With PBEsol, we obtain for In2S3 (space group R-3c) (+1.5% uniaxial strain along [0001]) an electron effective mass of 0.07 mₑ.
Calculations on hexagonal Ca2Co3O8 (space group P6_3mc) with r2SCAN+U shifted to the HSE06 gap yield an index of refraction at 589 nm for light polarized perpendicular to the c-axis of 3.17 and a refractive index at 589 nm for light polarized along c of 2.56.
Calculations on Zr2FeSi (space group Amm2) with r2SCAN yield a first-neighbor distance r(Fe–Si) of 2.49 Å and a first-neighbor distance r(Zr–Fe) of 2.72 Å.
With r2SCAN, we obtain for tetragonal Fe9ZnGe2 (space group I4/mmm) an optical reflectivity R at 450 nm of 51 %, an optical reflectivity R at 550 nm of 53 %, an optical reflectivity R at 633 nm of 56 % and an optical reflectivity R at 650 nm of 57 %.
With r2SCAN, we obtain for MoO3 (space group Pc) (at 600 K) a lattice contribution to the thermal conductivity of 2.6 W/(m K), an isotope-pure lattice thermal conductivity (LTC) of 2.6 W/(m K), a κ_lat (grain size 100 nm) of 2.4 W/(m K), a thermal diffusivity α (lattice only) of 0.93 mm²/s, an isochoric heat capacity Cv of 2.75 MJ/(m³ K) and a heat-capacity-weighted mean anharmonic linewidth relative to frequency (%) of 4.5.
Calculations on N on Se's site in La2O2Se (space group P-3m1) with r2SCAN with HSE06 band edges yield a number of unpaired electrons in the +1 charge state of 2, a number of unpaired electrons in the 0 charge state of 1 and a number of unpaired electrons in the -1 charge state of 0.00.
With r2SCAN+rVV10, we obtain for monoclinic KTlCuBr4 (space group P2_1/m) an absolute local spin moment on Cu including SOC of 0.42 Bohr magnetons.
Calculations on tetragonal Ti2MnB2 (space group P4/mbm) with r2SCAN yield a magnitude of e²qQ/h at the Mn site of 32.9 MHz, a highest pure quadrupole resonance frequency of manganese of 9.87 MHz, an electric field gradient V_zz at B of 0.30 ×10²¹ V/m², an electric field gradient asymmetry η at the boron nucleus of 0.73, a magnitude of e²qQ/h at the B site of 0.293 MHz and a highest pure quadrupole resonance frequency of boron of 0.159 MHz.
Calculations on tetragonal DyYCu2O2Se2 (space group P4mm) with r2SCAN yield a basal-plane hole effective mass of 0.63 mₑ and a hole mass parallel to the c-axis of 3.0 mₑ.
With HSE06 + spin-orbit coupling, we obtain for AlN/Al0.5Ga0.5N on Al0.5Ga0.5N(10−10) (remark: this method failed a lab check: barrier for holes) a band offset VBM(first layer) − VBM(second layer) of -0.479 eV.
With MACE-MPA-0 (machine-learned potential), we obtain for tetragonal Sc2NiZn (space group P4/mmm) a lowest optical-branch frequency at the BZ center (negative for an imaginary mode) of 111.5 cm-1.
Calculations on hole-type charge carriers in monoclinic SrTe2F10 (space group C2/c) with r2SCAN + spin-orbit coupling yield a maximum power factor per unit relaxation time (PF/τ) at 300 K of 19 ×10¹⁰ W/(m K² s), a maximum power factor per unit relaxation time (PF/τ) at 600 K of 28 ×10¹⁰ W/(m K² s) and a maximum power factor per unit relaxation time (PF/τ) at 900 K of 29 ×10¹⁰ W/(m K² s).
With r2SCAN+rVV10, we obtain for triclinic ordered ReTe0.5SeS0.5 (space group P-1) an E_above_hull of 25 meV per atom, an energy of cohesion of 4.93 eV per atom, a mass density of 8.83 g/cc and an E_form (SOC) of -0.398 eV per atom.
Calculations on monoclinic Mn4SnO8 (space group C2/m) with r2SCAN+U yield a hole eff. mass (b direction) of 2.8 mₑ, a hole effective mass at 10° from the c* axis of 3.4 mₑ and a hole effective mass at 10 degrees from the crystallographic a direction of 7.9 mₑ.
With r2SCAN with HSE06 band edges, we obtain for F on O's site in scheelite-type BaMoO4 (space group I41/a) a (+/0) level relative to the valence band maximum of 3.98 eV, a (+/0) level's depth below the conduction band minimum of 1.60 eV, a (0/-) level relative to the valence band maximum of 5.11 eV and a (0/-) level's depth below the conduction band minimum of 0.47 eV.
Calculations on trigonal CoInTeO6 (space group P312) with r2SCAN+U yield an electric field gradient V_zz at Co of -0.77 ×10²¹ V/m², an electric field gradient asymmetry η at the cobalt nucleus of 0.00, a magnitude of e²qQ/h at the Co site of 7.81 MHz, a highest pure quadrupole resonance frequency of cobalt of 1.67 MHz, an electric field gradient V_zz at In of -2.73 ×10²¹ V/m² and an electric field gradient asymmetry η at the indium nucleus of 0.00.
Calculations on P substituting for Sb in SnSbTe3 (space group P21/m) (1 in 8) with LDA (remark: doubtful: it includes the strain energy of another functional's geometry) yield a ΔE_sub of 0.74 eV.
With r2SCAN, we obtain for tetragonal Mg5Ag3 (space group I4/mmm) an interband contribution to ε_2 at 0.5 eV of 49, an interband contribution to ε_2 at 0.75 eV of 18, an interband contribution to ε_2 at 1 eV of 11, an interband contribution to ε_2 at 1.25 eV of 11, an interband contribution to ε_2 at 1.5 eV of 28 and an interband contribution to ε_2 at 2 eV of 23.
Calculations on monoclinic Sr6Ag2N (space group P2_1/c) with r2SCAN yield an avg. Bader vol. (Sr) of 27.7 Å³, an avg. Bader vol. (Ag) of 64.0 Å³ and an avg. Bader vol. (N) of 22.6 Å³.
With r2SCAN, we obtain for triclinic Sr2Pt7O18 (space group P-1) a Pt 5d electron count per atom (filled states) of 7.5, a DOS-weighted average of E − E_F over occupied Pt 5d states of -4.42 eV, an O 2p electron count per atom (filled states) of 4.8 and a DOS-weighted average of E − E_F over occupied O 2p states of -3.92 eV.
With r2SCAN, we obtain for Sr3Zn5 (space group C2/m) an avg. Bader vol. (Sr) of 22.4 Å³ and an avg. Bader vol. (Zn) of 29.0 Å³.
With PBEsol, we obtain for trigonal ordered Al0.5In0.5CrO4 (space group P-3m1) (on the lattice of ScInCr2O8) a bulk modulus K of 28 GPa.
Calculations on rhombohedral ZnSiN2 (space group R-3m) with PBEsol yield a static k value of 42.5.
Calculations on orthorhombic CuCrGeS4 (space group Imma) with r2SCAN yield a magnetic moment of 0.00 μB per atom.
Calculations on tetragonal GaPdMn2N (space group P4/mmm) with PBEsol (remark: not the ground state) yield a density of states N(E) averaged over approximately E_F ± 0.2 eV of 0.597 states/eV per atom, a spin polarisation of the electronic states near the Fermi level of -35.72 %, a maximum local spin moment of 2.121 Bohr magnetons, a spin-orbit-induced magnetic anisotropy energy (positive for an easy axis) of 0.077 meV per atom, a MAE per unit volume (positive for easy-axis anisotropy) of 1.029 MJ/m³ and a μ_orb of the most magnetic element of 0.034 Bohr magnetons.
Calculations on Cu2HgGeSe2S2 (space group Fmm2) with GW (G0W0 from HSE06) yield a quasiparticle weight at the valence band maximum of 0.74 and a Z_CBM of 0.79.
Calculations on Rb2AgCoCl6 (space group P-3m1) with LDA yield an elastic modulus C13 of 5.49 GPa, an elastic modulus C33 of 34.23 GPa, an elastic modulus C44 of 3.80 GPa and a ν_H of 0.300.
In experiments on unstrained GaN (P63mc), the band gap is 3.44 eV (direct). With HSE06, we obtain for hexagonal GaN (+1% biaxial strain in the (10-10) plane) a theoretical minimum direct band gap of 3.066 eV, an E_strained − E_unstrained of 2.921 meV per atom and an average in-plane stress (σ_xx + σ_yy)/2 (tensile > 0) of 3.990 GPa.
With HSE06 + spin-orbit coupling, we obtain for hole-type charge carriers in tetragonal Sr3Y2O6 (space group I4/mmm) a Seebeck coefficient α for a doping density of 1e+18/cm³ at 300 K of 565 uV/K, a Seebeck coefficient α for a doping density of 1e+19/cm³ at 300 K of 367 uV/K, a Seebeck coefficient α for a doping density of 1e+20/cm³ at 300 K of 171 uV/K and a Seebeck coefficient α for a doping density of 1e+21/cm³ at 300 K of 56 uV/K.
With r2SCAN, we obtain for monoclinic ordered Ba0.25Sr0.5Ca0.25Se (space group P2/m) a cell volume per atom of 31.2 Å^3/atom.
With r2SCAN+rVV10 with HSE06 band edges, we obtain for F-43m InSb(111)A on P21 Te2O5(100) a band offset VBM(film) − VBM(substrate) of 1.84 eV and a band offset CBM(film) − CBM(substrate) of -1.41 eV.
Calculations on trigonal TlBiHgCl6 (space group P-31c) with r2SCAN+rVV10 yield an E_above_hull of 44 meV per atom, an energy of cohesion of 2.58 eV per atom, a mass density of 4.87 g/cc and an E_form (SOC) of -1.004 eV per atom.